Calculated properties

Q: What does HSE give for LaNaO4V in P4/nmm, #129 (remark: not the ground state)?
A: The total magnetic moment per atom is 0.14 μB/atom.

Q: What does r²SCAN+rVV10 give for PbSn3O8 in P2?
A: The total magnetic moment per atom is 0.00 μB/atom.

Q: What does r²SCAN give for CoFeSnV in F-43m, #216?
A: The total magnetic moment per atom is 0.53 μB/atom.

Task: estimate the r²SCAN result for AlCo6Ge in P4/mmm, #123.
Answer: total magnetic moment per atom 1.17 μB/atom

Task: estimate the r²SCAN result for Ac4CuLiO8 in Cmmm, #65.
Answer: total magnetic moment per atom 0.00 μB/atom

Task: estimate the r²SCAN+rVV10 result for MoSe5Sn in P3, #143.
Answer: total magnetic moment per atom 0.00 μB/atom

Task: estimate the HSE result for KPrS2 in R-3m, #166.
Answer: total magnetic moment per atom 0.50 μB/atom

Q: What does r²SCAN give for As2MnNa3 in Ibam, #72?
A: The total magnetic moment per atom is 0.67 μB/atom.